Calculated properties

When Li4P4O8N4H4·4H2O (space group P-1) is calculated with HSE, the electronic part of the relative permittivity (ε_el) is 2.33, the RI is 1.53, the Δn is 0.026, the reflectance R (hν < E_g) is 0.043 and the electronic contribution to the polarizability is 25.2 Å³ per formula unit. We ran r²SCAN on SrYCuSeS2 (space group Cmcm) and found that its electronic part of the relative permittivity (ε_el) is 6.04, its ionic part of the relative permittivity is 8.34, its RI is 2.46, its Δn is 0.207, its reflectance R (hν < E_g) is 0.178 and its electronic contribution to the polarizability is 20.8 Å³ per formula unit. When Ba6TeSe3S2 (space group C2/m) is calculated with r2SCAN and r2SCAN+rVV10, the electronic part of the relative permittivity (ε_el) is 4.80, the ionic part of the relative permittivity is 7.98, the RI is 2.19, the Δn is 0.005, the reflectance R (hν < E_g) is 0.139 and the electronic contribution to the polarizability is 57.8 Å³ per formula unit. When monazite samarium phosphate is calculated with r²SCAN, the electronic part of the relative permittivity (ε_el) is 3.31, the ionic part of the relative permittivity is 7.69, the RI is 1.82, the Δn is 0.067, the reflectance R (hν < E_g) is 0.084 and the electronic contribution to the polarizability is 7.40 Å³ per formula unit. When Ba2GeTe2S2 (space group P2_1/m) is calculated with HSE, the electronic part of the relative permittivity (ε_el) is 5.76, the RI is 2.40, the Δn is 0.169, the reflectance R (hν < E_g) is 0.170 and the electronic contribution to the polarizability is 32.6 Å³ per formula unit. We ran HSE on BiAl2S4 (space group P4/nnc) and found that its electronic part of the relative permittivity (ε_el) is 5.63, its RI is 2.37, its Δn is 0.116, its reflectance R (hν < E_g) is 0.166 and its electronic contribution to the polarizability is 25.1 Å³ per formula unit. We ran HSE on Bi4O7 (space group P-1) and found that its electronic part of the relative permittivity (ε_el) is 5.63, its RI is 2.37, its Δn is 0.128, its reflectance R (hν < E_g) is 0.166 and its electronic contribution to the polarizability is 24.9 Å³ per formula unit. We ran HSE on InAlSe3 (space group Cmc2_1) and found that its electronic part of the relative permittivity (ε_el) is 6.54, its RI is 2.56, its Δn is 0.282, its reflectance R (hν < E_g) is 0.192 and its electronic contribution to the polarizability is 19.9 Å³ per formula unit.